{"formula": "VW3Cr2B4", "sg": "Amm2", "xc": "DFT (r2SCAN)", "remark": "metallic, and in good metals electrons carry most of the heat", "bulk over shear modulus": 1.45, "longitudinal sound speed [km/s]": 7.26, "transverse sound speed [km/s]": 4.35, "mean sound speed [km/s]": 4.82, "Debye temperature [K]": 660, "minimum lattice thermal conductivity [W/(m K)]": 1.9}
{"formula": "RhPtAl2", "sg": "#47", "xc": "DFT (r2SCAN)", "density of states within about 0.2 eV of the Fermi level [states/eV per atom]": 0.281, "mean Fermi velocity [10⁵ m/s]": 7.472, "Drude plasma energy (mean over directions) [eV]": 6.599, "resistivity times mean free path, ρλ (mean over directions) [10⁻¹⁶ Ω m²]": 11.42, "energy relative to the I4/mmm structure [meV/atom]": 7.30}
{"formula": "Ir2In2B", "sg": "#71", "case": "under 3 GPa pressure", "xc": "DFT-PBEsol", "volume [Å³/atom]": 15.4}
{"formula": "CsCeTeS", "sg": "P-6m2", "xc": "r2SCAN+rVV10", "sizes of spin moments (with spin-orbit coupling, Ce) [μB]": 1.00}
{"formula": "PaMo6S8", "sg": "#148", "xc": "DFT (r2SCAN)", "site moments (Pa) [μB]": 0.92}
{"formula": "Fe3Al", "sg": "#194", "xc": "PET-OMat-S (machine-learned potential)", "volume [Å³/atom]": 12.1}
{"formula": "MgAl10O16", "sg": "#160", "xc": "DFT (r2SCAN)", "specific heat at 300 K [J/(g K)]": 0.794}
{"formula": "Na2ZnSi3O8", "sg": "#4", "xc": "DFT (r2SCAN)", "strongest infrared line [cm-1]": 965, "strongest infrared line's intensity [km/mol]": 1189, "total infrared intensity [km/mol]": 8157, "highest polar longitudinal frequency [cm-1]": 1167}
{"formula": "CsRb2CeI8", "sg": "#10", "xc": "r2SCAN+rVV10", "electrons per atom (filled shells, Cs 5p)": 6.0, "band centre from the Fermi level (filled shells, Cs 5p) [eV]": -8.11, "electrons per atom (filled shells, Rb 4p)": 6.0, "band centre from the Fermi level (filled shells, Rb 4p) [eV]": -10.62, "electrons per atom (filled shells, Ce 5d)": 2.1}
{"formula": "KTlIrF6", "sg": "#163", "xc": "DFT (r2SCAN)", "mean Bader charge (K) [e]": 0.92, "mean Bader charge (Tl) [e]": 0.92, "mean Bader charge (Ir) [e]": 2.15, "mean Bader charge (F) [e]": -0.67}
{"formula": "Ba2Cu2AmNbO8", "sg": "#123", "xc": "r2SCAN+U", "quadrupole coupling size (Cu) [MHz]": 56.4, "highest NQR line (Cu) [MHz]": 28.2, "field gradient Vzz (Nb) [×10²¹ V/m²]": -7.31, "field gradient's asymmetry (Nb)": 0.01, "quadrupole coupling size (Nb) [MHz]": 56.6, "highest NQR line (Nb) [MHz]": 9.43}
{"formula": "Cs2RbK6P3 (10-11) surface", "sg": "#164", "xc": "DFT (r2SCAN)", "remark": "may be polar", "surface energy [J/m2]": 0.40}
{"formula": "Ba2Cu2Cd2S5", "sg": "#12", "xc": "DFT (r2SCAN)", "electronic permittivity": 6.20, "ionic permittivity": 8.36, "refractive index": 2.49, "birefringence": 0.184, "reflectance below the gap": 0.182, "electronic polarisability [Å³ per formula unit]": 38.5}
{"formula": "TiW3", "sg": "#123", "xc": "DFT (r2SCAN)", "vibrational free energy (50 K) [meV/atom]": 33, "vibrational free energy (100 K) [meV/atom]": 30, "vibrational free energy (200 K) [meV/atom]": 12, "vibrational free energy (298 K) [meV/atom]": -15, "vibrational free energy (600 K) [meV/atom]": -143, "vibrational free energy (1000 K) [meV/atom]": -372}
{"formula": "Er3CoSi3 (001) surface", "sg": "#12", "case": "outermost layer Si, subsurface Er", "xc": "DFT (r2SCAN)", "work function [eV]": 3.20}
{"formula": "YPt2Sn", "sg": "#63", "xc": "DFT (r2SCAN)", "interband ε2 (3 eV)": 11, "interband ε2 (5 eV)": 9.1}
{"formula": "ZrRuPtZn", "sg": "#216", "case": "99Ru Mössbauer spectroscopy", "xc": "DFT (r2SCAN)", "isomer shift against Ru metal (Ru) [mm/s]": -0.52, "quadrupole coupling (Ru) [mm/s]": 0.00}
{"formula": "tetragonal RbCrF3 perovskite", "xc": "hybrid DFT (HSE06)", "sizes of the largest moments within atomic spheres (Cr) [μB]": 3.12}
{"formula": "Co3Mo3Pt2", "sg": "#25", "xc": "DFT (r2SCAN)", "remark": "doubtful: it includes the strain energy of another functional's geometry", "energy of formation [eV/atom]": 0.03}
{"formula": "Os(0001) on ZnGa2O4(001) (spinel structure)", "xc": "r2SCAN+rVV10 with HSE06 band edges", "electron barrier [eV]": 1.24}
{"formula": "FeCoAs", "sg": "P-62m", "xc": "DFT (r2SCAN)", "density [g/cm³]": 8.43, "energy above competing phases [meV/atom]": 201, "cohesive energy [eV/atom]": 4.12, "states at Fermi level [per eV per atom]": 0.28}
{"formula": "MgAg6Al3 (010) surface", "sg": "#11", "xc": "DFT (r2SCAN)", "surface energy [J/m2]": 0.88}
{"formula": "In4GeS3", "sg": "#139", "case": "valence-band holes", "xc": "r2SCAN + SOC", "remark": "The undoped crystal's own electrons and holes change the coefficient by 10 μV/K or more up to 10²¹ per cm³ at 300 K, up to 10²¹ at 600 K and up to 10²¹ at 900 K, and the second set's often at heavier doping and lower temperature too. Those values, of which some even have their sign reversed, hang on the overlap, and on giving electrons and holes the same relaxation time. r2SCAN can close a real gap. HSE06 gives these bands no gap", "Seebeck coefficient at 900 K (doping 1e+18 per cm³) [μV/K]": -8, "Seebeck coefficient at 900 K (doping 1e+19 per cm³) [μV/K]": -8, "Seebeck coefficient at 900 K (doping 1e+20 per cm³) [μV/K]": -8, "Seebeck coefficient at 900 K (doping 1e+21 per cm³) [μV/K]": -10}
{"formula": "BaCaAg2Zn2", "sg": "P-3m1", "xc": "optB88-vdW", "lowest optical phonon at the zone centre (negative if imaginary) [cm⁻¹]": 64.90}
{"formula": "Cs2PuI2Cl4", "sg": "#139", "xc": "hybrid DFT (HSE06)", "theoretical band gap [eV]": 1.97}
{"formula": "SrYAuS3", "sg": "#12", "xc": "hybrid DFT (HSE06)", "theoretical smallest direct gap [eV]": 0.852}
{"formula": "LiMoF6", "sg": "#12", "xc": "r2SCAN+U", "energy above hull [meV/atom]": 0.0, "density [g/cm³]": 3.32}
{"formula": "Sc4AuZn3", "sg": "#123", "xc": "DFT (r2SCAN)", "states at the Fermi level per eV per atom of its element (Sc 3d)": 0.80, "states at the Fermi level per eV per atom of its element (Au 5d)": 0.084, "states at the Fermi level per eV per atom of its element (Zn 3d)": 0.012}
{"formula": "Ca2NiAu3Ga4", "sg": "#115", "case": "biaxial ε∥ = +2.4%, (100) plane", "xc": "DFT-PBEsol", "density of states within about 0.2 eV of the Fermi level [states/eV per atom]": 0.497, "mean in-plane stress, positive in tension [GPa]": 2.249}
{"formula": "anorthite (CaAl2Si2O8)", "sg": "#2", "case": "negative charge carriers (e⁻)", "xc": "r2SCAN + SOC", "highest power factor over relaxation time (300 K) [×10¹⁰ W/(m K² s)]": 2.9, "highest power factor over relaxation time (600 K) [×10¹⁰ W/(m K² s)]": 7.9, "highest power factor over relaxation time (900 K) [×10¹⁰ W/(m K² s)]": 15}
{"formula": "Eu7H12Cl2", "sg": "P-6", "xc": "DFT (r2SCAN)", "mean electron mass [m_e]": 1.80}
{"formula": "Cs3HSe2O8", "sg": "#12", "case": "negative charge carriers (e⁻)", "xc": "r2SCAN + SOC", "highest power factor over relaxation time (300 K) [×10¹⁰ W/(m K² s)]": 3.0, "highest power factor over relaxation time (600 K) [×10¹⁰ W/(m K² s)]": 8.2, "highest power factor over relaxation time (900 K) [×10¹⁰ W/(m K² s)]": 14}